compound & space group & method & result \\
\hline
stannite Cu$_{2}$CdSnSe$_{4}$ & - & r2SCAN & volume of the conventional unit cell 392.8 Å³; number of formula units Z 2 \\
Li$_{2}$SbNbO$_{6}$ & P4/mmm, #123 & PBE & volume of the conventional unit cell (10 atoms) 122.3 Å³; volume per atom 12.23 Å³ \\
CoAl$_{3}$ & C2/m, #12 & r2SCAN & volume of the conventional unit cell 456.0 Å³; number of formula units Z 8 \\
CaLaNb$_{2}$O$_{6}$ & R32, #155 & SevenNet-l3i5 (machine-learned potential) & volume of the conventional unit cell (hexagonal axes) 396.4 Å³; number of atoms in the cell 30; volume per atom 13.21 Å³ \\
CdZnSe$_{2}$ & Amm2, #38 & PBEsol & volume of the conventional unit cell 176.4 Å³; number of formula units Z 2 \\
GaSb & P2/m, #10 & mBEEF & volume of the conventional unit cell 45.24 Å³; number of formula units Z 1; volume per atom 22.62 Å³ \\
IrRh & P4/mmm, #123 & RPBE & volume of the conventional unit cell 28.93 Å³; number of atoms in the cell 2 \\
Ba$_{2}$BeSi$_{2}$O$_{7}$ & P$\bar{4}$2$_{1}$m, #113 & r2SCAN & volume of the conventional unit cell 333.1 Å³; number of formula units Z 2 \\
ordered Cd$_{0.5}$Zn$_{0.5}$In$_{2}$O$_{4}$ & R3m, #160 & HSE06 & volume of the conventional unit cell (hexagonal axes, 42 atoms) 556.0 Å³ \\
CaTe & P6$_{3}$/mmc, #194 & r2SCAN & volume of the conventional unit cell (4 atoms) 160.1 Å³ \\
ordered HgS$_{0.5}$Te$_{0.5}$ & P3m1, #156 & MACE-MPA-0 (machine-learned potential) & volume of the conventional unit cell 128.7 Å³; number of atoms in the cell 4; volume per atom 32.18 Å³ \\
Cs2KGaF6 & Fm-3m & PET-OMat-S (machine-learned potential) & volume of the conventional unit cell (40 atoms) 767.2 Å³; volume per atom 19.18 Å³ \\
ordered Hf$_{0.5}$Zr$_{0.5}$O$_{2}$ & I4$_{1}$/a, #88 & revPBE & volume of the conventional unit cell (24 atoms) 280.2 Å³ \\
Tb$_{4}$WGa$_{12}$ & Im$\bar{3}$m, #229 & r2SCAN & volume of the conventional unit cell (34 atoms) 639.5 Å³ \\
AuSnAs & P3m1, #156 & SevenNet-0 (machine-learned potential) & volume of the conventional unit cell 69.09 Å³; number of formula units Z 1; volume per atom 23.03 Å³ \\
YInSe$_{2}$ & R3m, #160 & rVV10 & volume of the conventional unit cell (hexagonal axes) 352.1 Å³; number of formula units Z 3 \\